## KLa2NbO6 (C2/m)
r2SCAN meta-GGA results
shear modulus: 47.1 GPa
Young's modulus: 122 GPa
Poisson ratio: 0.29
density: 5.32 g/cm³
hydrostatic bulk modulus: 98.2 GPa
universal anisotropy index: 0.42

## silver aluminum diselenide (No. 19)
r2SCAN meta-GGA results
shear modulus: 17 GPa
Young's modulus: 46 GPa

## Zr2Co3Ni (R-3m)
r2SCAN meta-GGA results
shear modulus: 66.0 GPa
Young's modulus: 174 GPa
Poisson ratio: 0.32
density: 8.26 g/cm³
hydrostatic bulk modulus: 156 GPa
universal anisotropy index: 0.31

## La3OSn (No. 2)
r2SCAN+rVV10 results
shear modulus: 19.0 GPa
Young's modulus: 50.0 GPa
Poisson ratio: 0.31
density: 6.26 g/cm³
hydrostatic bulk modulus: 43.8 GPa
universal anisotropy index: 1.4

## CuZn6Zr2 (No. 164)
r2SCAN meta-GGA results
shear modulus: 30.5 GPa
Young's modulus: 83.9 GPa
Poisson ratio: 0.38
density: 7.53 g/cm³
hydrostatic bulk modulus: 112 GPa
universal anisotropy index: 3.9

## ordered Hf0.5Ti0.5I3 (No. 12)
r2SCAN+U+rVV10 results
shear modulus: 8.1 GPa
Young's modulus: 20.0 GPa
Poisson ratio: 0.23
density: 5.38 g/cm³
hydrostatic bulk modulus: 12.0 GPa
universal anisotropy index: 1.3

## AlC2V4 (No. 63)
r2SCAN meta-GGA results
shear modulus: 121 GPa
Young's modulus: 305 GPa
Poisson ratio: 0.26
density: 5.36 g/cm³
hydrostatic bulk modulus: 212 GPa
universal anisotropy index: 0.56

## Sc4Hf3ZrFe16 (R3m)
r2SCAN meta-GGA results
shear modulus: 84 GPa
Young's modulus: 209 GPa